{"formula": "zinc-blende AlP", "sg": "F-43m", "xc": "r²SCAN", "remark": "signs depend on the cell's orientation", "nonlinear optical coefficient d14 [pm/V]": 16.2}
{"formula": "BaPdWO6", "sg": "P312", "xc": "r²SCAN", "remark": "signs depend on the cell's orientation", "nonlinear optical coefficient d22 [pm/V]": 3.50}